First-principles data

r²SCAN predicts that TiPt5Si (space group P4/mmm) has a cell volume (7 atoms) of 106.5 Å³.
PET-OMat-S (machine-learned potential) gives SiSn (space group Fm-3m) a cell volume (8 atoms) of 181.3 Å³.
PBEsol gives Pb2SnHgTe4 (space group P2/m) a cell volume (8 atoms) of 249.3 Å³.
LDA gives CeSn3 (space group Pm-3m) a cell volume of 97.44 Å³ and a number of atoms in the cell of 4.
r²SCAN predicts that RbZn3GaS5 (space group C2) has a cell volume (160 atoms) of 3586 Å³.
r²SCAN predicts that CrPd5Cu2 (space group Pbam) has a cell volume (16 atoms) of 224.2 Å³ and a volume per atom of 14.01 Å³.
r²SCAN gives Co5Pt2Ni (space group R3m) a cell volume (hexagonal axes, Z = 3) of 292.4 Å³.
r²SCAN gives VGe (space group P213) a cell volume of 113.5 Å³ and a number of atoms in the cell of 8.
PET-OMAD-S (machine-learned potential) predicts that ordered Ga2Te2.5S0.5 (space group P1) has a cell volume of 292.1 Å³ and a number of atoms in the cell of 10.
PBE predicts that HfV3O8 (space group C2/m) has a cell volume (Z = 2) of 256.2 Å³.
r²SCAN gives MoFeIr2 (space group P4/mmm) a cell volume of 54.17 Å³ and a number of formula units Z of 1.
MACE-MPA-0 (machine-learned potential) predicts that Zn3TeO6 (space group R3) has a cell volume (hexagonal axes, Z = 3) of 336.9 Å³.
optB86b-vdW gives NbTe3 (space group Cmcm) a cell volume (Z = 4) of 421.9 Å³.
PET-OMat-S (machine-learned potential) gives ordered CaS0.8Se0.2 (space group C2/m) a cell volume (20 atoms) of 479.9 Å³ and a volume per atom of 24.00 Å³.
PBE predicts that Sc2ZrHfO7 (space group Cmc21) has a cell volume (44 atoms) of 585.4 Å³.
r²SCAN predicts that GeNbO4 (space group P-1) has a cell volume of 370.8 Å³ and a number of atoms in the cell of 24.
r²SCAN gives HfZrAs2 (space group P-3m1) a cell volume of 161.0 Å³ and a number of formula units Z of 2.
r2SCAN+U+rVV10 gives V3TeCl7 (space group P3m1) a cell volume of 268.5 Å³ and a number of formula units Z of 1.
PBE+U predicts that LaW2MnO8 (space group P-1) has a cell volume (Z = 2) of 343.4 Å³ and a volume per atom of 14.31 Å³.
PBEsol predicts that Al8C2S7O (space group Cm) has a cell volume (Z = 2) of 660.2 Å³.
r²SCAN predicts that TiSi2O6 (space group P42/mnm) has a cell volume (18 atoms) of 155.5 Å³.
PBE gives SiGe7 (space group Amm2) a cell volume of 375.7 Å³, a number of formula units Z of 2 and a volume per atom of 23.48 Å³.
AM05 predicts that BaMgAg2Si (space group I-4m2) has a cell volume (10 atoms) of 231.0 Å³.
PET-OMat-S (machine-learned potential) gives Zr5Al2Si3 (space group R-3m) a cell volume (hexagonal axes, Z = 3) of 625.1 Å³.